Simulation summary

Nd2HgO4 (space group C2/m), electrons by HSE06 → Seebeck coefficient α for a doping density of 1e+18/cm³ at 300 K -529 μV K⁻¹, Seebeck coefficient α for a doping density of 1e+19/cm³ at 300 K -333 μV K⁻¹, Seebeck coefficient α for a doping density of 1e+20/cm³ at 300 K -153 μV K⁻¹, Seebeck coefficient α for a doping density of 1e+21/cm³ at 300 K -31 μV K⁻¹